Simulation summary

[r²SCAN] YNi in Cmcm: density ρ = 6.10 g/cm3, cohesive energy per atom = 4.76 eV/atom, density of states at the Fermi level = 0.74 per eV per atom
[PBE] Nb2RuB2 in P4/mnc: density ρ = 8.58 g/cm3, decomposition energy (negative if stable) = 32 meV/atom, cohesive energy per atom = 7.29 eV/atom, density of states at the Fermi level = 0.60 per eV per atom
[r²SCAN] Cs3AuSn4 in No. 59: density ρ = 5.06 g/cm3, decomposition energy (negative if stable) = -44 meV/atom, cohesive energy per atom = 2.74 eV/atom
[r2SCAN+rVV10] PdSnSe in Pca21: density ρ = 8.08 g/cm3, decomposition energy (negative if stable) = -43 meV/atom, cohesive energy per atom = 4.08 eV/atom, density of states at the Fermi level = 0.05 per eV per atom
[r2SCAN+D4] Nb2Br7Cl in Cc: density ρ = 4.57 g/cm3, decomposition energy (negative if stable) = 50 meV/atom
[PBE] CrSbS3 in Pnma: density ρ = 4.33 g/cm3, decomposition energy (negative if stable) = 1 meV/atom, cohesive energy per atom = 3.70 eV/atom
[r2SCAN+rVV10] LiAgIn2Se4 in No. 31: density ρ = 5.15 g/cm3, decomposition energy (negative if stable) = 5 meV/atom, cohesive energy per atom = 3.37 eV/atom
[r2SCAN+rVV10] Ti3N3IBr2 in No. 59: density ρ = 4.52 g/cm3, decomposition energy (negative if stable) = -2 meV/atom, cohesive energy per atom = 5.29 eV/atom